Simulation summary

Task: estimate the r2SCAN+rVV10 result for C8H10N4O2 [No. 14].
Answer: mean phonon frequency (C) 891 cm-1, mean phonon frequency (H) 1707 cm-1, mean phonon frequency (O) 450 cm-1 and mean phonon frequency (N) 667 cm-1